1. lanthanum gold sulfide (LaAuS₂) [C2/m]: DFT (PBEsol) unit cell volume (Z = 2) 217.0 Å³, volume per atom 27.12 Å³
2. LaYO₃ (lanthanum yttrium oxide) [R32]: DFT (PBEsol) cell volume (hexagonal axes) 469.8 Å³, number of atoms in the cell 30
3. lead calcium fluoride (PbCa₂F₆) [P3̄m1]: DFT (PBE) conventional cell volume (9 atoms) 138.4 Å³
4. potassium barium fluoride (K₂BaF₄) [I4₁/amd]: r2SCAN meta-GGA volume of the unit cell 539.0 Å³, number of atoms in the cell 28
5. GeF2 [C2/c]: r²SCAN+rVV10 volume of the conventional unit cell 183.8 Å³, number of formula units Z 4
6. Bi₂Sr₂ICl [P4/nmm]: rev-vdW-DF2 cell volume 409.7 Å³, number of atoms in the cell 12
7. lead copper sulfide (PbCu₂S₂) [Pnma]: r²SCAN+rVV10 unit cell volume 357.0 Å³, number of atoms in the cell 20, volume per atom 17.85 Å³
8. Heusler AlVMn₂: BLYP volume of the unit cell (Z = 4) 202.2 Å³, volume per atom 12.64 Å³